{"formula": "GaB3N2As2", "sg": "Pmm2", "case": "at 4 GPa", "xc": "GLLB-SC", "calculated smallest direct gap [eV]": 1.263}
{"formula": "rhombohedral Cu2Sr3P2Se", "sg": "R-3m", "xc": "r2SCAN+rVV10", "density [g/cm³]": 4.86, "cohesive energy [eV/atom]": 4.29}
{"formula": "orthorhombic AgMg2Ca", "sg": "Pnma", "xc": "r²SCAN", "volume [Å³/atom]": 24.6}
{"formula": "tetragonal Sc2Ba3O5Cl2", "sg": "I4/mmm", "xc": "r²SCAN", "net moment [μB/atom]": 0.00}